Simulation summary

Task: estimate the r2SCAN+rVV10 result for LaMg2 (110) deposited on ZnTe (110) (remark: this method failed a lab check: work of separation).
Answer: work of separation per unit area 1.54 J m-2

Q: What does r2SCAN+rVV10 with HSE06 band edges give for Mg replacing In in CuIn3P2Te2 (P-4m2) (Wyck. 1d, x/a = 0, y/b = 0, z/c = 0.5)?
A: The acceptor ionization energy (0/−) is 0.04 eV and the charge-state transition level (0/−) under the CBM is 0.76 eV.